Calculated properties

We ran r²SCAN+rVV10 on C17H13BrClNO (P-1) and found that its calculated E$_g$ (direct) is 2.96 eV.
When BaSbI (Cmcm) is calculated with r²SCAN+rVV10, the Ba-site V$_{zz}$ is 1.39 ×10²¹ V/m², the asymmetry parameter η of the Ba EFG tensor is 0.05, the modulus of the barium nuclear quadrupole coupling e²Qq/h is 7.94 MHz, the highest pure quadrupole resonance frequency of barium is 3.97 MHz and the Sb-site V$_{zz}$ is -53.9 ×10²¹ V/m².